First-principles data

Within r²SCAN+rVV10 with HSE06 band edges, a H vacancy in monoclinic C12H10MgO5S in #15 (8f (0.19, 0.31, 0.2), at equilibrium with the competing phases the host would decompose into) is found to have an energy of defect formation with the Fermi level at the gap centre of 2.32 eV.